SnLa2S5 (space group Pbam) / r²SCAN / total magnetic moment per formula unit 0.00 μB
CrSc2CsF10 (space group Pmma) / r²SCAN / net moment 0.00 μB/formula unit
Bi2IrCoZr2 (space group I-42d) / r²SCAN+rVV10 / magnetic moment 0.00 μB/formula unit
PtNiBa2O6 (space group R-3m) / r²SCAN+U (remark: the magnetic order is undecided) / total spin moment per formula unit 0.00 μB
MnCrVO4 (space group Imma) / r²SCAN+U / magnetic moment per formula unit 1.00 μB
Ga4Zn2PtRu2 (space group I4/mmm) / r²SCAN / net magnetic moment 0.00 μB per formula unit
Rh3O4F (space group Cm) / r²SCAN / total magnetic moment 0.00 μB per formula unit
TiV2NbSe8 (space group Cmm2) / DFT-LDA / net moment 0.25 μB per formula unit